| compound | symmetry | experimental value | functional | result |
|---|---|---|---|---|
| La4Cu2O4S3 | I4/mmm | - | r2SCAN+rVV10 | density ρ 6.07 g/cm³; E_compound − E_competing phases 29 meV per atom; cohesion energy 6.26 eV per atom |
| UO2F2 | R-3m | density 6.37 g/cm³ | r2SCAN+rVV10 | density ρ 6.67 g/cm³; E_compound − E_competing phases -97 meV per atom; cohesion energy 6.16 eV per atom |
| Sr2Cu2O5 | P4/mmm | - | r2SCAN | density ρ 5.71 g/cm³; cohesion energy 4.56 eV per atom; density of states at the Fermi level 0.332 per eV per atom |
| Li2Cd2Se3 | P4_2/nmc | - | r2SCAN | density ρ 4.65 g/cm³; E_compound − E_competing phases 38 meV per atom; cohesion energy 2.85 eV per atom |
| AgBaGdTe3 | Cmcm | - | r2SCAN | density ρ 6.55 g/cm³; cohesion energy 4.11 eV per atom |
| GdNi3IrB | P6/mmm | - | r2SCAN | density ρ 11.42 g/cm³; E_compound − E_competing phases 71 meV per atom; cohesion energy 5.65 eV per atom; density of states at the Fermi level 0.58 per eV per atom |
| Rb4Au2Te | I4/mmm | - | r2SCAN | density ρ 4.86 g/cm³; cohesion energy 2.40 eV per atom |
| BaWSiN4 | I-4 | - | PBE | density ρ 5.25 g/cm³; E_compound − E_competing phases -19 meV per atom; cohesion energy 5.99 eV per atom |
| Ba2LuBiO6 | C2/m | - | PBE | density ρ 7.87 g/cm³; E_compound − E_competing phases -80 meV per atom; cohesion energy 5.33 eV per atom |
| AgCoP2Se6 | C2/c | - | r2SCAN+rVV10 | density ρ 5.04 g/cm³; E_compound − E_competing phases 17 meV per atom; cohesion energy 3.35 eV per atom |
| Na2BaNiSi3 | Cmcm | - | r2SCAN+rVV10 | density ρ 3.28 g/cm³; E_compound − E_competing phases 95 meV per atom; cohesion energy 3.67 eV per atom; density of states at the Fermi level 0.28 per eV per atom |
| LaTcSi | P213 | - | r2SCAN | density ρ 6.65 g/cm³; E_compound − E_competing phases 291 meV per atom; cohesion energy 5.29 eV per atom; density of states at the Fermi level 0.59 per eV per atom |
| Tl3MnBr5 | P63/mcm | - | r2SCAN+U+rVV10 | density ρ 6.56 g/cm³; E_compound − E_competing phases 41 meV per atom |
| Ca7Zr3Sb2O18 | P2_1/c | - | r2SCAN | density ρ 4.69 g/cm³; E_compound − E_competing phases -13 meV per atom; cohesion energy 6.04 eV per atom |
| YMgRuH6 | F-43m | - | r2SCAN | density ρ 4.50 g/cm³; E_compound − E_competing phases 49 meV per atom; cohesion energy 3.37 eV per atom; density of states at the Fermi level 0.26 per eV per atom |
| W2Re2Os2BeB2 | Pbcn | - | r2SCAN | density ρ 17.99 g/cm³; cohesion energy 7.27 eV per atom; density of states at the Fermi level 0.40 per eV per atom |